Computed values

compound & space group & method & remark & result \\
\hline
lanthanum copper iron oxide (La2CuFeO6) & C2/m & r²SCAN & - & Curie temperature 756 K; mean field temperature 973 K; Curie Weiss temperature -438 K; magnon bandwidth 482 meV; spin wave stiffness 1140 meV Å²; exchange stiffness 12 pJ/m \\
PdClF2 & P1 & r²SCAN & - & volume 15.6 Å³/atom \\
Sc-Zn-Al compound ScZn2Al3 & P6/mmm & PBEsol & - & density of states within about 0.2 eV of the Fermi level 0.458 states/eV per atom; shear modulus (Hill average) 29.48 GPa; Young's modulus (Hill average) 79.10 GPa; elastic constant C11 118.8 GPa; elastic constant C12 71.62 GPa; elastic constant C13 49.70 GPa \\
Ti-Rh-In compound TiRh6In5 & Cmmm & r²SCAN & - & colour CIELAB (L*) 79; colour CIELAB (a*) -2; colour CIELAB (b*) 0.00; colour CIELAB (C*) 2 \\
lithium bismuth telluride (LiBi3Te2) & R-3m & r2SCAN+rVV10 & - & volume 32.1 Å³/atom \\
zirconium chromium arsenide (ZrCrAs) & P-62m & r2SCAN+DMFT at 600 K with a fixed double counting & - & magnetic ions' share of the states at the poorer edge of the gap by DMFT, taken as 0 if there is no gap or a wide band sets it 0.00 % \\
ordered Cd0.125Zn0.875Se & F-43m & r²SCAN & - & energy of formation -0.83 eV/atom \\
Mg-Pd-Ag compound Mg5Pd3Ag & P63/mcm & r²SCAN & - & width of hyperbolic range 0.00 eV; mean interband ε2 from 800 to 2500 nm 32 \\
KYW2O8 & C2/c & r²SCAN & - & field gradient Vzz (W) 30.4 ×10²¹ V/m²; field gradient's asymmetry (W) 0.81 \\
Ca-Ag-Al compound Ca4Ag3Al & Pmm2 & r²SCAN & - & absorption of a small sphere in water (400 to 700 nm) 42 μm²/μm³; absorption of a small sphere in water (700 to 1350 nm) 5.2 μm²/μm³ \\
BaGdGe2 & Cmcm & r²SCAN & - & energy of formation -0.78 eV/atom \\
strontium magnesium chromium hydride (SrMg2CrH8) & P-3m1 & r²SCAN & - & reflectance (450 nm) 15 %; reflectance (550 nm) 14 %; reflectance (633 nm) 10 %; reflectance (650 nm) 10 % \\
Ca-Ag-Au compound Ca2Ag2Au & C2/m & r²SCAN & - & calculated band gap with spin-orbit coupling 0.00 eV \\
50.4Al2O3·37.4MgO·12.2Na2O glass & - & r2SCAN with HSE06's shift & a learned potential made the glass & calculated Tauc gap 5.096 eV; refractive index at 633 nm 1.616 \\
Sr-Ag-Au compound Sr3Ag2Au3 & Cmcm & r²SCAN & - & unscreened plasma energy of free electrons 2.99 eV; least unscreened plasma energy over polarisations 2.41 eV; lowest plasmon 7.71 eV; plasmonic quality −ε1/ε2 at 633 nm 0.36; sunlight absorbed by an opaque piece 38 %; daylight through a 10 nm film 36 % \\
Mo-Pt compound MoPt3 & Pmmn & r²SCAN & - & bulk modulus 290 GPa \\